Computed values

r²SCAN gives Mg₂Pd₈Bi (space group Immm, No. 71) a Vzz at the Mg nucleus of -0.38 ×10²¹ V/m², a quadrupole asymmetry parameter for magnesium of 0.14, a Mg quadrupolar coupling constant CQ (absolute value) of 1.81 MHz, a maximum magnesium nuclear quadrupole resonance (NQR) frequency of 0.540 MHz, a Vzz at the Bi nucleus of 22.9 ×10²¹ V/m² and a quadrupole asymmetry parameter for bismuth of 0.56.
r²SCAN gives TlCrOsO₆ (space group P312, No. 149) a Vzz at the O nucleus of 5.98 ×10²¹ V/m², a quadrupole asymmetry parameter for oxygen of 0.99, an O quadrupolar coupling constant CQ (absolute value) of 3.70 MHz and a maximum oxygen nuclear quadrupole resonance (NQR) frequency of 0.980 MHz.
r2SCAN+rVV10 predicts that Ta₂VTe₂Se₄ (space group P3m1, No. 156) has a Vzz at the V nucleus of -4.12 ×10²¹ V/m², a quadrupole asymmetry parameter for vanadium of 0.00, a V quadrupolar coupling constant CQ (absolute value) of 5.19 MHz and a maximum vanadium nuclear quadrupole resonance (NQR) frequency of 1.11 MHz.
r²SCAN predicts that Mg₅Rh₆Bi (space group Cmmm, No. 65) has a Vzz at the Bi nucleus of 2.07 ×10²¹ V/m², a quadrupole asymmetry parameter for bismuth of 0.97, a Bi quadrupolar coupling constant CQ (absolute value) of 21.1 MHz and a maximum bismuth nuclear quadrupole resonance (NQR) frequency of 3.23 MHz.
r²SCAN predicts that Sc₂Pd₉Te (space group P4/mmm, No. 123) has a Vzz at the Sc nucleus of 0.19 ×10²¹ V/m², a quadrupole asymmetry parameter for scandium of 0.00, a Sc quadrupolar coupling constant CQ (absolute value) of 1.00 MHz, a maximum scandium nuclear quadrupole resonance (NQR) frequency of 0.215 MHz, a Vzz at the Te nucleus of 14.3 ×10²¹ V/m² and a quadrupole asymmetry parameter for tellurium of 0.00.
r²SCAN gives CaTi₄Ir₅ (space group P4/mmm, No. 123) a Vzz at the Ca nucleus of -4.78 ×10²¹ V/m², a quadrupole asymmetry parameter for calcium of 0.00, a Ca quadrupolar coupling constant CQ (absolute value) of 4.71 MHz and a maximum calcium nuclear quadrupole resonance (NQR) frequency of 1.01 MHz.
r²SCAN predicts that Hf₃CoAl₃Ge₂ (space group P6̄2m, No. 189) has a Vzz at the Ge nucleus of -4.68 ×10²¹ V/m², a quadrupole asymmetry parameter for germanium of 0.00, a Ge quadrupolar coupling constant CQ (absolute value) of 22.2 MHz and a maximum germanium nuclear quadrupole resonance (NQR) frequency of 3.70 MHz.
r²SCAN predicts that Ba2SrGa2Sn2 (space group Immm) has a Vzz at the Sn nucleus of -10.4 ×10²¹ V/m² and a quadrupole asymmetry parameter for tin of 0.76.
r2SCAN+rVV10 gives Cs₄CeY₃Se₈ (space group R3̄m, No. 166) a Vzz at the Y nucleus of 1.71 ×10²¹ V/m² and a quadrupole asymmetry parameter for yttrium of 0.26.
r²SCAN predicts that Na₄HF₃ (space group Pm3̄m, No. 221) has a Vzz at the H nucleus of 0.00 ×10²¹ V/m², a Vzz at the F nucleus of 0.032 ×10²¹ V/m² and a quadrupole asymmetry parameter for fluorine of 0.00.
r2SCAN+rVV10 gives Au₂GaAlSe₄ (space group I4̄, No. 82) a Vzz at the Ga nucleus of -0.60 ×10²¹ V/m², a quadrupole asymmetry parameter for gallium of 0.00, a Ga quadrupolar coupling constant CQ (absolute value) of 2.49 MHz, a maximum gallium nuclear quadrupole resonance (NQR) frequency of 1.25 MHz, a Vzz at the Al nucleus of -0.167 ×10²¹ V/m² and a quadrupole asymmetry parameter for aluminum of 0.00.
r2SCAN+rVV10 predicts that PaS₂I (space group Pmmn, No. 59) has a Vzz at the Pa nucleus of 7.30 ×10²¹ V/m², a quadrupole asymmetry parameter for protactinium of 0.06, a Vzz at the S nucleus of 0.51 ×10²¹ V/m², a quadrupole asymmetry parameter for sulfur of 0.85, a S quadrupolar coupling constant CQ (absolute value) of 0.861 MHz and a maximum sulfur nuclear quadrupole resonance (NQR) frequency of 0.480 MHz.
r²SCAN predicts that Zr₂Mo (space group C2/m, No. 12) has a Vzz at the Zr nucleus of 1.65 ×10²¹ V/m², a quadrupole asymmetry parameter for zirconium of 0.35, a Zr quadrupolar coupling constant CQ (absolute value) of 7.03 MHz, a maximum zirconium nuclear quadrupole resonance (NQR) frequency of 2.06 MHz, a Vzz at the Mo nucleus of 4.91 ×10²¹ V/m² and a quadrupole asymmetry parameter for molybdenum of 0.04.
r²SCAN gives Y₂ScZnO (space group P4/mmm, No. 123) a Vzz at the Zn nucleus of -1.86 ×10²¹ V/m², a quadrupole asymmetry parameter for zinc of 0.00, a Zn quadrupolar coupling constant CQ (absolute value) of 5.48 MHz, a maximum zinc nuclear quadrupole resonance (NQR) frequency of 1.64 MHz, a Vzz at the O nucleus of 0.31 ×10²¹ V/m² and a quadrupole asymmetry parameter for oxygen of 0.00.
r²SCAN predicts that SrCuAu4Sn2 (space group R-3m) has a Vzz at the Sr nucleus of -0.22 ×10²¹ V/m², a quadrupole asymmetry parameter for strontium of 0.00, a Sr quadrupolar coupling constant CQ (absolute value) of 1.60 MHz, a maximum strontium nuclear quadrupole resonance (NQR) frequency of 0.267 MHz, a Vzz at the Cu nucleus of 1.39 ×10²¹ V/m² and a quadrupole asymmetry parameter for copper of 0.00.
r2SCAN+U gives double perovskite Ca₂FeWO₆ a Vzz at the W nucleus of 6.01 ×10²¹ V/m² and a quadrupole asymmetry parameter for tungsten of 0.57.
r2SCAN+rVV10 predicts that RbKAu₂Te₂ (space group P3̄m1, No. 164) has a Vzz at the Rb nucleus of -1.81 ×10²¹ V/m², a quadrupole asymmetry parameter for rubidium of 0.00, a Rb quadrupolar coupling constant CQ (absolute value) of 5.84 MHz, a maximum rubidium nuclear quadrupole resonance (NQR) frequency of 2.92 MHz, a Vzz at the K nucleus of -0.30 ×10²¹ V/m² and a quadrupole asymmetry parameter for potassium of 0.00.
r²SCAN gives CaPdAuGa₂ (space group I4̄m2, No. 119) a Vzz at the Ca nucleus of -0.93 ×10²¹ V/m², a quadrupole asymmetry parameter for calcium of 0.00, a Ca quadrupolar coupling constant CQ (absolute value) of 0.920 MHz, a maximum calcium nuclear quadrupole resonance (NQR) frequency of 0.197 MHz, a Vzz at the Pd nucleus of 3.39 ×10²¹ V/m² and a quadrupole asymmetry parameter for palladium of 0.00.
r2SCAN+rVV10 gives indium(I) selenide (space group Cmcm, No. 63) a Vzz at the Se nucleus of -10.3 ×10²¹ V/m² and a quadrupole asymmetry parameter for selenium of 0.01.
r²SCAN predicts that GdLuCu₂O₂S₂ (space group P4mm, No. 99) has a Vzz at the Gd nucleus of 9.47 ×10²¹ V/m², a quadrupole asymmetry parameter for gadolinium of 0.00, a Gd quadrupolar coupling constant CQ (absolute value) of 291 MHz, a maximum gadolinium nuclear quadrupole resonance (NQR) frequency of 145 MHz, a Vzz at the Lu nucleus of 21.8 ×10²¹ V/m² and a quadrupole asymmetry parameter for lutetium of 0.00.
r²SCAN predicts that CoNi₃ (space group P6₃/mmc, No. 194) has a Vzz at the Co nucleus of 0.42 ×10²¹ V/m², a quadrupole asymmetry parameter for cobalt of 0.00, a Co quadrupolar coupling constant CQ (absolute value) of 4.30 MHz, a maximum cobalt nuclear quadrupole resonance (NQR) frequency of 0.922 MHz, a Vzz at the Ni nucleus of 0.50 ×10²¹ V/m² and a quadrupole asymmetry parameter for nickel of 0.71.
r2SCAN+rVV10 gives RbK₂TlCl₄ (space group P2/m, No. 10) a Vzz at the Rb nucleus of -0.94 ×10²¹ V/m², a quadrupole asymmetry parameter for rubidium of 0.48, a Rb quadrupolar coupling constant CQ (absolute value) of 3.03 MHz, a maximum rubidium nuclear quadrupole resonance (NQR) frequency of 1.57 MHz, a Vzz at the Tl nucleus of -1.71 ×10²¹ V/m² and a quadrupole asymmetry parameter for thallium of 0.01.
r2SCAN+rVV10 predicts that Ba3Sr3As2P4 (space group P-62m) has a Vzz at the Ba nucleus of -1.43 ×10²¹ V/m², a quadrupole asymmetry parameter for barium of 0.16, a Ba quadrupolar coupling constant CQ (absolute value) of 8.18 MHz, a maximum barium nuclear quadrupole resonance (NQR) frequency of 4.11 MHz, a Vzz at the Sr nucleus of -2.31 ×10²¹ V/m² and a quadrupole asymmetry parameter for strontium of 0.29.
r²SCAN predicts that LaY₂GaC (space group P4/mmm, No. 123) has a Vzz at the Ga nucleus of 2.41 ×10²¹ V/m², a quadrupole asymmetry parameter for gallium of 0.00, a Ga quadrupolar coupling constant CQ (absolute value) of 9.97 MHz, a maximum gallium nuclear quadrupole resonance (NQR) frequency of 4.99 MHz, a Vzz at the C nucleus of -0.18 ×10²¹ V/m² and a quadrupole asymmetry parameter for carbon of 0.00.